DFT results

## Ti3CuO (Cmcm)
DFT (r2SCAN) results
magnitude of the O quadrupole coupling constant: 0.543 MHz
frequency of the uppermost O NQR line: 0.151 MHz

## Pm-3m NiAl(111) on P21/m MoTe2(001)
r2SCAN+rVV10 results
work of separation per unit area: 1.15 J m-2
closest atomic contact across the interface: 2.47 angstrom
interfacial contact potential: -0.342 eV

## SrLaAgZn (Pm, no. 6)
hybrid DFT (HSE06) results
density of states N(E) averaged over approximately EF ± 0.4 eV: 0.745 states/eV per atom

## TaPd₅Ag₂ (I4/mmm, no. 139)
DFT (r2SCAN) results
ΔHf: -0.3 eV atom⁻¹

## Rb₃CrV₂O₈ (P-3m1, no. 164)
hybrid DFT (HSE06) results
theoretical minimum direct energy gap: 4.28 eV

## NaMn₂CrF₈ (Cmmm, no. 65)
r2SCAN+U results
effective valence band density of states (300 K): 2.6e+20 cm^-3
splitting between the top valence band and the next same-spin band: 0.26 eV

## LaCo₂PaO₆ (R-3, no. 148)
r2SCAN+U results
m* of holes parallel to the (001) plane: 5.3 m₀
effective mass of holes in the c direction: 22 m₀

## SrEuH₂Br₂ (P4mm, no. 99)
DFT (r2SCAN) results
ab-plane effective electron mass: 0.48 m₀
electron effective mass me* along the c direction: 1.1 m₀

## AgScP₂S₆ (P-31c, no. 163), valence-band holes
r2SCAN+SOC results
Seebeck coefficient at 300 K and a carrier concentration of 1e+18 cm⁻³: 742 μV K⁻¹
Seebeck coefficient at 300 K and a carrier concentration of 1e+19 cm⁻³: 544 μV K⁻¹
Seebeck coefficient at 300 K and a carrier concentration of 1e+20 cm⁻³: 346 μV K⁻¹
Seebeck coefficient at 300 K and a carrier concentration of 1e+21 cm⁻³: 154 μV K⁻¹

## Ca3Mg6Si5 (P63/m)
DFT (r2SCAN) results
magnetic moment per atom: 0.0 Bohr magnetons per atom

## Sc4Sb2AsS (P2/m)
DFT (r2SCAN) results
magnitude of the S quadrupole coupling constant: 1.90 MHz
frequency of the uppermost S NQR line: 1.07 MHz

## C₁₆H₁₄NPS₂ (Pc, no. 7)
hybrid DFT (HSE06) results
theoretical bandgap: 3.8 eV

## Fe₂Pd₈Ge (C2/m, no. 12)
DFT (r2SCAN) results
electric field gradient Vzz at Fe: -1.89 ×10²¹ V/m²
quadrupole asymmetry parameter for iron: 0.06
electric field gradient Vzz at Ge: -5.80 ×10²¹ V/m²
quadrupole asymmetry parameter for germanium: 0.67
magnitude of the Ge quadrupole coupling constant: 27.5 MHz
frequency of the uppermost Ge NQR line: 4.41 MHz

## FeCoB (Fmmm, no. 69), (111) slab
DFT (r2SCAN) results
workfunction: 4.4 eV

## MgOs3B4 (Cmcm)
r2SCAN+SOC results
remark: The undoped crystal's own electrons and holes change the coefficient by 10 μV/K or more up to 10²¹ per cm³ at 300 K, up to 10²¹ at 600 K and up to 10²¹ at 900 K, and the second set's often at heavier doping and lower temperature too. Those values, of which some even have their sign reversed, hang on the overlap, and on giving electrons and holes the same relaxation time. r2SCAN can close a real gap. HSE06 gives these bands no gap
relaxation-time-normalized electrical conductivity of the undoped crystal at 300 K: 230 ×10¹⁸ per Ω m s
relaxation-time-normalized electrical conductivity of the undoped crystal at 600 K: 220 ×10¹⁸ per Ω m s
relaxation-time-normalized electrical conductivity of the undoped crystal at 900 K: 210 ×10¹⁸ per Ω m s

## Ca₂Pd₃O₈ (R-3m, no. 166)
DFT (r2SCAN) results
electron Fröhlich parameter αe: 1.32
electron polaron stabilization energy: 87 meV
hole–LO-phonon Fröhlich coupling αh: 2.11
polaronic binding energy of a hole: 142 meV

## CuBr-IV (P4/nmm)
r2SCAN+rVV10 and r2SCAN results
strongest infrared line wavenumber: 74 1/cm
integrated molar absorption coefficient of the strongest IR band: 61.4 km/mol
infrared intensity sum: 80.3 km/mol
wavenumber of the highest-lying longitudinal polar phonon: 186 1/cm
expt.: CuBr (zincblende, F-43m): zone-centre LO phonon = 165 cm⁻¹

## Ba₆PtAu₅ (Cmmm, no. 65)
DFT (r2SCAN) results
ΔHf: -0.8 eV atom⁻¹

## PuNi₂Ga (Pmma, no. 51), (001) slab
PET-MAD results
machine learning force field (MLFF) energy of nondissociative N₂ adsorption at MLFF-relaxed geometries: -0.45 eV

## Rb₂PdPtO₄ (Amm2, no. 38), (100) plane strained biaxially by -2.4%
SevenNet-0 (machine-learned potential) results
energy relative to the unstrained structure: 4.612 meV per atom
average in-plane stress (tensile positive): -1.407 GPa

## Cs₃HgF₆ (P2₁/c, no. 14)
r2SCAN shifted to the HSE06 gap results
nb(589 nm): 1.82
principal refractive index at 589 nm (axis inclined 5° to c): 1.82
n(589 nm) nearly ⊥ bc: 1.89

## WN (0001) [P-6m2]/CdS (0001)A [P6₃mc] Schottky contact
r2SCAN+rVV10 with HSE06 band edges results
remark: this method failed a lab check: a barrier's change between two metals on one substrate
Ec − EF at the interface: 0.33 eV
EF − Ev at the interface: 1.86 eV

## rhombohedral LaAlO3 (R-3c), Ca on La's site next to Hf on Al's site
hybrid DFT (HSE06) results
binding energy (neutral pair from neutral constituents, positive if bound): 5.32 eV

## Nb3Os on 3C-SiC(110)
DFT (r2SCAN) results
interfacial energy γ: 1.70 J m-2